ordered Zr0.5Ti0.5Pt5 in #12 by PBEsol+DMFT → largest lasting moment of a d shell in the paramagnet 0.063 μB, largest instantaneous moment of a d shell 1.541 μB, mass enhancement of the quasiparticles 1.009
HfNi7 in #187 by PBEsol+DMFT → largest lasting moment of a d shell in the paramagnet 0.285 μB, largest instantaneous moment of a d shell 1.049 μB, mass enhancement of the quasiparticles 1.825
TaVGa2 in #6 by PBEsol+DMFT → largest lasting moment of a d shell in the paramagnet 0.186 μB, largest instantaneous moment of a d shell 1.883 μB, mass enhancement of the quasiparticles 1.229
K2NiTe2 in #12 by PBEsol+DMFT → largest lasting moment of a d shell in the paramagnet 0.050 μB, largest instantaneous moment of a d shell 0.913 μB
Pd3WSe5 in #146 by PBEsol+DMFT → largest lasting moment of a d shell in the paramagnet 0.039 μB, largest instantaneous moment of a d shell 0.824 μB, mass enhancement of the quasiparticles 1.034
ZnMn2TiO6 in #146, +0.75% equibiaxial strain in (0001) by PBEsol+DMFT → largest lasting moment of a d shell in the paramagnet 4.785 μB, largest instantaneous moment of a d shell 4.808 μB
HfTi3C3Si in #160, uniaxial strain ∥ [0001]: -0.5% by PBEsol+DMFT → largest lasting moment of a d shell in the paramagnet 0.067 μB, largest instantaneous moment of a d shell 1.533 μB, mass enhancement of the quasiparticles 1.078
Co5Ge3(10-11) in #193, film 3.7 angstroms in thickness by PBEsol+DMFT → largest lasting moment of a d shell in the paramagnet 1.279 μB, largest instantaneous moment of a d shell 1.747 μB, mass enhancement of the quasiparticles 2.606
TiGeTe in #129 by PBEsol+DMFT → largest lasting moment of a d shell in the paramagnet 0.095 μB, largest instantaneous moment of a d shell 1.621 μB, mass enhancement of the quasiparticles 1.118
Ti2Co in I4/mmm, +1.2% uniaxial strain along [110] by PBEsol+DMFT → largest lasting moment of a d shell in the paramagnet 0.292 μB, largest instantaneous moment of a d shell 1.650 μB, mass enhancement of the quasiparticles 1.382
Co7Ag in #187, uniaxial strain ∥ [11-20]: -1.2% by PBEsol+DMFT → largest lasting moment of a d shell in the paramagnet 0.930 μB, largest instantaneous moment of a d shell 1.643 μB, mass enhancement of the quasiparticles 2.571
Ti2V2CN3 in #65 by PBEsol+DMFT → largest lasting moment of a d shell in the paramagnet 0.389 μB, largest instantaneous moment of a d shell 1.801 μB, mass enhancement of the quasiparticles 1.456